Simulation summary

ScAlN2 in P4mm | PET-OMat-S (machine-learned potential) | conventional cell volume: 122.0 Å³ | number of formula units Z: 3
1T-CoSe2 | r²SCAN+rVV10 | cell volume V (3 atoms): 53.31 Å³
MoGe3P5 in P-3 | r²SCAN+rVV10 | unit-cell volume: 1431 Å³ | number of formula units Z: 8
TiYTa2O8 in C2 | PBEsol | conventional cell volume: 269.2 Å³ | number of atoms in the cell: 24